| compound | symmetry | system | method | formation energy per atom [eV per atom] | lab value |
|---|---|---|---|---|---|
| purple gold (AuAl$_{2}$) | - | no spin | r2SCAN | -0.48 | AuAl2 (Fm-3m): formation enthalpy -30.2 kcal/mol, or -0.437 eV/atom (298 K) |
| CsIn(TeO3)BrCl | P21/c | - | r2SCAN | -1.55 | - |
| Cu2CdO4 | P42/mmc | - | r2SCAN+U | -0.67 | - |
| YAuGe | P63mc | - | r2SCANh | -0.94 | - |